Calculated properties

| Crystal | Space group | Theory | Result |
|---|---|---|---|
| LiSr2ReO6 | No. 87 | DFT-r2SCAN | cell volume (Z = 2) 243.4 Å³ |
| Sn5C4O | No. 166 | r2SCAN+D3(BJ) | volume of the unit cell (hexagonal axes) 413.4 Å³; number of formula units Z 3 |
| MnCl3 | P-1 | r2SCAN+U+rVV10 | conventional cell volume 185.2 Å³; number of atoms in the cell 8 |
| CrTaO4 | P2/c | r2SCAN+U | conventional cell volume (Z = 2) 128.3 Å³ |
| Y4N2Br3Cl3 | Cm | DFT-r2SCAN | volume of the unit cell 601.4 Å³; number of atoms in the cell 24 |
| Co2Cu4AgNi | No. 25 | EAM (force field) | unit cell volume 99.26 Å³; number of formula units Z 1; volume per atom 12.41 Å³ |
| Bi2O3 | No. 8 | r2SCAN+rVV10 | cell volume 182.7 Å³; number of atoms in the cell 10; volume per atom 18.27 Å³ |
| Na2GeCl4 | Cmmm | PET-OMat-S (machine-learned potential) | volume of the unit cell 371.0 Å³; number of atoms in the cell 14 |
| Y2Co3Al9 | No. 63 | DFT-r2SCAN | unit-cell volume 868.6 Å³; number of formula units Z 4 |
| Zr6C | No. 162 | BEEF-vdW | volume of the conventional unit cell (Z = 1) 148.2 Å³; volume per atom 21.18 Å³ |
| Sr3MgSi2O8 | No. 15 | DFT-r2SCAN | conventional cell volume 715.7 Å³; number of atoms in the cell 56 |
| Ni8P | No. 139 | DFT-PBE | unit-cell volume (18 atoms) 193.5 Å³; volume per atom 10.75 Å³ |